DFT results

r²SCAN run on magnesium-doped CuGaO2 with a dopant concentration of 10^20.3 cm⁻³, annealed at 575 °C after growth at 575 °C, an anion share of 0.75, a copper share of 1 and a hydrogen partial pressure of 10^−1 bar (remark: hydrogen from H2 or its compound with the anion, whichever gives it the lower chemical potential) finished: supersaturation = -0.460 eV
HSE (33% exact exchange) defect and phase energies with PBEsol corrections in mass action run on GaAs, doped with 10^16.6 cm⁻³ Zn, grown at 600 °C with anion share 0.5 and 10^−1 bar of hydrogen, annealed at 450 °C finished: supersaturation = -1.01 eV